In3C2 (space group P-1)
functional: r²SCAN
magnetic moment: 0.00 μB per formula unit